Calculated properties

Rb2AgNbS4 in Fddd | r2SCAN+rVV10 with HSE06 band edges (remark: only lower bounds) | p type limit above valence band 0.50 eV | n type limit below conduction band 0.81 eV
orthorhombic BaSbO₂Cl in Cmcm | r2SCAN with HSE06 band edges (remark: only lower bounds) | p type limit above valence band 0.45 eV | n type limit below conduction band 0.78 eV
monoclinic Zn₃SeS₂ in Cc | r2SCAN with HSE06 band edges | p type limit above valence band -0.32 eV | n type limit below conduction band 0.03 eV
molybdenite (MoS₂) in P6₃/mmc | r2SCAN+rVV10 with HSE06 band edges (remark: only lower bounds; The perfect crystal gains by a distortion that a defect or a carrier set off in another calculation, so it is probably unstable at 0 K, and these numbers are for the undistorted form) | p type limit above valence band -1.32 eV | n type limit below conduction band -1.08 eV